DFT results

Within DFT (PBEsol), Sr2HfIrO6 (space group C2/m, monoclinic) is found to have a vL (polycrystal) of 5.462 km s⁻¹, a polycrystalline shear wave velocity of 2.449 km s⁻¹ and a Debye temperature (elastic) of 351.9 K.
CaPdPtAu4 (space group I-4m2) was studied in DFT (PBEsol), where its vL (polycrystal) equals 3.693 km s⁻¹, its polycrystalline shear wave velocity equals 1.683 km s⁻¹ and its Debye temperature (elastic) equals 215.3 K.
Within DFT (PBEsol), Ca2MgTeS2 (space group Immm, orthorhombic) is found to have a vL (polycrystal) of 5.352 km s⁻¹, a polycrystalline shear wave velocity of 3.094 km s⁻¹ and a Debye temperature (elastic) of 357.2 K.
Within DFT-LDA, Mg3CdTe2S2 (space group Cmm2, orthorhombic) is found to have a vL (polycrystal) of 4.240 km s⁻¹, a polycrystalline shear wave velocity of 1.968 km s⁻¹ and a Debye temperature (elastic) of 219.7 K.
Within DFT (PBEsol), HfTi3Zr4N2 (space group Fmmm, orthorhombic) is found to have a vL (polycrystal) of 5.941 km s⁻¹, a polycrystalline shear wave velocity of 3.266 km s⁻¹ and a Debye temperature (elastic) of 426.4 K.
TiMoGeSi3 (space group C2) was studied in DFT (PBEsol), where its vL (polycrystal) equals 7.502 km s⁻¹, its polycrystalline shear wave velocity equals 4.536 km s⁻¹ and its Debye temperature (elastic) equals 620.7 K.
Y2MnV3Al4C2 (space group Fmmm, orthorhombic) was studied in DFT (PBEsol) (remark: not the ground state), where its vL (polycrystal) equals 7.036 km s⁻¹, its polycrystalline shear wave velocity equals 4.015 km s⁻¹ and its Debye temperature (elastic) equals 537.9 K.
Within DFT (PBEsol), Cs2RbIrH6 (space group Fm-3m, cubic) is found to have a vL (polycrystal) of 2.822 km s⁻¹, a polycrystalline shear wave velocity of 1.592 km s⁻¹ and a Debye temperature (elastic) of 204.1 K.
Within DFT (PBEsol), Zr6Al2GaN3 (space group C2/m, monoclinic) is found to have a vL (polycrystal) of 6.504 km s⁻¹, a polycrystalline shear wave velocity of 3.712 km s⁻¹ and a Debye temperature (elastic) of 487.6 K.